Calculated properties

C12H14Cl2N2OS (P-1) by r2SCAN+rVV10 → volume of the unit cell 673.3 Å³, number of formula units Z 2, volume per atom 10.52 Å³
HfZrTa2Se8 (P2/m) by r2SCAN+D3(BJ) → cell volume 281.7 Å³, number of formula units Z 1, volume per atom 23.48 Å³
Fe2RuGe (F-43m) by r²SCAN → volume of the unit cell 201.8 Å³, number of atoms in the cell 16
GaHF2 (P4/mmm) by LDA → volume of the unit cell (Z = 1) 48.18 Å³
MgRuGa (Pmmm) by LDA → unit cell volume 52.29 Å³, number of formula units Z 1
TaPt2S3Se3 (Cm) by rVV10 → unit cell volume (18 atoms) 381.2 Å³
Be3ScN3 (P63/mmc) by r²SCAN → unit cell volume (14 atoms) 113.7 Å³
Cu3AlNi2O6 (C2/m) by HSE03 → volume of the conventional unit cell 245.7 Å³, number of atoms in the cell 24
Ru4GeV (P-6) by PET-OMat-S (machine-learned potential) → volume of the unit cell (Z = 3) 261.8 Å³
AlTi15O32 (I-4m2) by r²SCAN → unit cell volume (96 atoms) 1085 Å³
Sr2CuNiO3Se (P4/nmm) by SOGGA → unit cell volume (Z = 2) 233.8 Å³
Ti6CuP2 (P-62m) by PBEsol → conventional cell volume (Z = 1) 131.2 Å³
L12 ZrAl3 (Pm-3m) by revTPSS → conventional cell volume 67.77 Å³, number of atoms in the cell 4, volume per atom 16.94 Å³
AgAl (P4/nmm) by GAM (remark: doubtful: it relaxed to a cell whose proportions differ from the given one's by over 8%) → conventional cell volume 67.49 Å³, number of formula units Z 2, volume per atom 16.87 Å³
Mg2SiO4 (Fd-3m) by r²SCAN → unit cell volume (Z = 8) 522.0 Å³, volume per atom 9.322 Å³
InAl3As4 (Amm2) by PET-OMAD-S (machine-learned potential) → conventional cell volume 386.2 Å³, number of formula units Z 2, volume per atom 24.14 Å³
LiAl2IO6 (R3) by PBEsol → conventional cell volume (hexagonal axes) 301.4 Å³, number of formula units Z 3
La4PtO8 (Cmmm) by HSE06 → unit cell volume (Z = 2) 374.2 Å³
PtPdCo4 (F-43m) by PBEsol → volume of the conventional unit cell 289.4 Å³, number of formula units Z 4
Sb5O6Cl3 (R-3) by HSE06 → unit cell volume (hexagonal axes) 4382 Å³, number of atoms in the cell 84, volume per atom 52.17 Å³
K3Ag3As2 (R-3m) by HSE06 → cell volume (hexagonal axes) 684.2 Å³, number of atoms in the cell 24
rock-salt YBi (Fm-3m) by AM05 → cell volume (Z = 4) 243.8 Å³
MgInGa4O8 (F-43m) by PBEsol → volume of the unit cell 629.1 Å³, number of formula units Z 4
AlB2-type ZrB2 (P6/mmm) by PET-MAD (a learned potential that was trained on r2SCAN), at its own relaxed structure and not DFT's → cell volume (Z = 1) 30.78 Å³